{"formula": "GdCu4Al8", "sg": "I4/mmm, #139", "xc": "PBE+U", "volume of the unit cell [Å³]": 402.5, "number of atoms in the cell": 26, "volume per atom [Å³]": 15.48}
{"formula": "BaSrCa6Se8", "sg": "Imm2, #44", "xc": "SOGGA", "volume of the unit cell [Å³]": 867.8, "number of formula units Z": 2}
{"formula": "Sr2CdP2", "sg": "Cmc21, #36", "xc": "DFT-r2SCAN", "volume of the unit cell (20 atoms) [Å³]": 542.1}
{"formula": "YNi2SiP", "sg": "I4mm, #107", "xc": "r²SCAN+rVV10", "volume of the unit cell [Å³]": 141.8, "number of formula units Z": 2, "volume per atom [Å³]": 14.18}
{"formula": "RhIrO4", "sg": "Cmmm, #65", "xc": "MACE-MPA-0 (machine-learned potential)", "volume of the unit cell [Å³]": 132.4, "number of formula units Z": 2}
{"formula": "SrC6", "sg": "R-3m, #166", "xc": "vdW-DF3-opt1", "volume of the unit cell (hexagonal axes, Z = 3) [Å³]": 237.9}
{"formula": "BaTiSe3", "sg": "P63/mmc", "xc": "r²SCAN+rVV10", "volume of the unit cell [Å³]": 257.5, "number of atoms in the cell": 10}
{"formula": "MgZn5S3Se3", "sg": "P3m1, #156", "xc": "PET-MAD-S 1.6 (machine-learned potential)", "volume of the unit cell (Z = 1) [Å³]": 260.1}